DFT results

r²SCAN run on γ0-lithium zinc orthosilicate finished: valence-band separation Ev1 − Ev2 = 0.00 eV
r²SCAN+rVV10 run on C8H4O8Pb2 (P-1) finished: valence-band separation Ev1 − Ev2 = 0.01 eV
r²SCAN+rVV10 run on ordered CsBr0.4Cl0.6 (C2/m) finished: valence-band separation Ev1 − Ev2 = 0.00 eV
r²SCAN run on AuNd4LiO8 (Cmmm) finished: valence-band separation Ev1 − Ev2 = 0.10 eV
r²SCAN+rVV10 run on C10H20O6 (P21) finished: valence-band separation Ev1 − Ev2 = 0.00 eV
r²SCAN run on Sr2InSbO6 (Fm-3m) finished: valence-band separation Ev1 − Ev2 = 0.00 eV
r²SCAN run on KHgHF6 (P-1) finished: valence-band separation Ev1 − Ev2 = 0.24 eV
r²SCAN run on LiTl2AsF6 (Fm-3m) finished: valence-band separation Ev1 − Ev2 = 0.66 eV
r²SCAN+rVV10 run on C18H14O (P21) finished: valence-band separation Ev1 − Ev2 = 0.00 eV
r²SCAN+rVV10 run on AgLi2SbBr6 (R3) finished: valence-band separation Ev1 − Ev2 = 0.49 eV
r²SCAN run on K2BaGeO4 (I-4) finished: valence-band separation Ev1 − Ev2 = 0.00 eV
r²SCAN+rVV10 run on C22H15Cl2O6P (P1) finished: valence-band separation Ev1 − Ev2 = 0.02 eV
r²SCAN run on K3Bi2As3O12 (C2/c) finished: valence-band separation Ev1 − Ev2 = 0.00 eV
r²SCAN+rVV10 run on C4H10CaN8O6 (P-1) finished: valence-band separation Ev1 − Ev2 = 0.20 eV
r²SCAN run on AuCa2O2Cl (R-3m) finished: valence-band separation Ev1 − Ev2 = 0.03 eV
r²SCAN+rVV10 run on Ag3Rb2CsP2 (R-3m) finished: valence-band separation Ev1 − Ev2 = 0.00 eV